Compound & Symmetry & Theory & Result \\
\hline
SnMgO2 & Imma & SevenNet-l3i5+D3(BJ) (machine-learned potential) & unit cell volume (16 atoms) 266.5 Å³ \\
P2Se3 & P21/c & PET-OMAD-S+D3(BJ) (machine-learned potential) & unit cell volume 416.4 Å³; number of atoms in the cell 20; volume per atom 20.82 Å³ \\
TiPt3K2Cl12 & P-1 & r2SCAN & conventional cell volume 977.0 Å³; number of atoms in the cell 36 \\
TaW6Ru & P4/mmm & HSE06 & cell volume 126.1 Å³; number of formula units Z 1; volume per atom 15.76 Å³ \\
B2S2Te & I41md & PBE & conventional cell volume 342.0 Å³; number of atoms in the cell 20; volume per atom 17.10 Å³ \\
Zr3C2N & P-3m1 & r2SCAN & volume of the unit cell (6 atoms) 76.55 Å³ \\
V8O9 & P-1 & r²SCAN+U & cell volume 173.2 Å³; number of formula units Z 1 \\
Nb2CrMn3Ru6 & C2/m & PET-OMat-S (machine-learned potential) & unit cell volume (Z = 2) 343.9 Å³; volume per atom 14.33 Å³ \\
RaMg2S2O & Immm & r2SCAN & cell volume V 251.5 Å³; number of formula units Z 2 \\
Ag & - & r2SCAN & volume of the unit cell 69.20 Å³; number of atoms in the cell 4; volume per atom 17.30 Å³ \\
CdH2 & Fm-3m & PET-MAD-S 1.6 (machine-learned potential) & unit-cell volume 124.4 Å³; number of formula units Z 4 \\
BAlN2 & P3m1 & PBEsol & unit cell volume (Z = 3) 98.01 Å³; volume per atom 8.167 Å³ \\